Simulation summary

formula	space group	method	result
orthorhombic Fe2Ni5Si	Pbam, no. 55	r²SCAN	V_zz at the Fe nucleus -2.36 ×10²¹ V/m²; Fe quadrupolar asymmetry parameter η_Q 0.17; V_zz at the Si nucleus 0.64 ×10²¹ V/m²; Si quadrupolar asymmetry parameter η_Q 0.51
monoclinic Mg3In3Ga2	C2/m, no. 12	r²SCAN	V_zz at the Ga nucleus -1.62 ×10²¹ V/m²; Ga quadrupolar asymmetry parameter η_Q 0.55; magnitude of e²qQ/h at the Ga site 6.69 MHz; highest zero-field quadrupole resonance frequency of the Ga nuclei 3.51 MHz
tetragonal LaRuGeSi2	I4mm, no. 107	r²SCAN	V_zz at the Si nucleus 7.24 ×10²¹ V/m²; Si quadrupolar asymmetry parameter η_Q 0.35
orthorhombic CsFeBP3O11	Pnma, no. 62	r²SCAN+U	V_zz at the Cs nucleus -5.64 ×10²¹ V/m²; Cs quadrupolar asymmetry parameter η_Q 0.94; magnitude of e²qQ/h at the Cs site 0.468 MHz; highest zero-field quadrupole resonance frequency of the Cs nuclei 0.091 MHz; V_zz at the Fe nucleus 2.35 ×10²¹ V/m²; Fe quadrupolar asymmetry parameter η_Q 0.23
tetragonal ScHf2Ir9	P4/mmm, no. 123	r²SCAN	V_zz at the Sc nucleus 0.15 ×10²¹ V/m²; Sc quadrupolar asymmetry parameter η_Q 0.00; magnitude of e²qQ/h at the Sc site 0.817 MHz; highest zero-field quadrupole resonance frequency of the Sc nuclei 0.175 MHz; Hf quadrupolar asymmetry parameter η_Q 0.00
orthorhombic Gd2HfO5	Cmcm, no. 63	r²SCAN	V_zz at the Gd nucleus 13.1 ×10²¹ V/m²; Gd quadrupolar asymmetry parameter η_Q 0.65; magnitude of e²qQ/h at the Gd site 404 MHz; highest zero-field quadrupole resonance frequency of the Gd nuclei 216 MHz; V_zz at the Hf nucleus -19.8 ×10²¹ V/m²; Hf quadrupolar asymmetry parameter η_Q 0.99
tetragonal BaPtZn2Sn	I4mm, no. 107	r²SCAN	V_zz at the Ba nucleus 4.72 ×10²¹ V/m²; Ba quadrupolar asymmetry parameter η_Q 0.00; magnitude of e²qQ/h at the Ba site 26.9 MHz; highest zero-field quadrupole resonance frequency of the Ba nuclei 13.5 MHz; V_zz at the Zn nucleus -3.22 ×10²¹ V/m²; Zn quadrupolar asymmetry parameter η_Q 0.03
orthorhombic Ca2Zn5Al	Cmcm, no. 63	r²SCAN	V_zz at the Al nucleus 1.86 ×10²¹ V/m²; Al quadrupolar asymmetry parameter η_Q 0.21; magnitude of e²qQ/h at the Al site 6.59 MHz; highest zero-field quadrupole resonance frequency of the Al nuclei 1.96 MHz